* Hf2CoAl3 (P63/mmc): r2SCAN meta-GGA Hf spin moment magnitude (with SOC) 0.19 μB, Co spin moment magnitude (with SOC) 1.21 μB, net spin moment with SOC 1.73 μB per formula unit
* ScZrFeNi (P4mm): r2SCAN meta-GGA fractional change in magnetic moment per fractional change in volume 4.08, incompressibility K 107 GPa